Calculated properties

InSc₂C MAX phase / r²SCAN / ρλ along the worst axis 548 ×10⁻¹⁶ Ω m²